DFT results

r²SCAN+U run on Na4Cu3FeO8 in R-3m finished: maximum phonon frequency ω_max at the Gamma point (no NAC) = 568 cm^-1, relative contribution of the strongest band to the total infrared intensity = 71 %, IR intensity of the strongest mode = 5513 km/mol per formula unit, total integrated infrared absorption intensity per unit volume = 47.97 km/mol per Å³, strongest IR peak wavenumber = 384 cm^-1